1. AlScIn2N4 in Cmmm: RPA@r²SCAN formation enthalpy -0.69 eV per atom
2. Ag2HgZrTe4 in I-42m: hybrid DFT (HSE06) (remark: doubtful: it includes the strain energy of another functional's geometry) formation enthalpy -0.43 eV per atom
3. monoclinic Rb3NdY2S6 in C2/m: r²SCAN+rVV10 formation enthalpy -2.16 eV per atom
4. monoclinic Pb2Nb2O3(SeO3)4 in C2/c: PBE+D3 formation enthalpy -1.48 eV per atom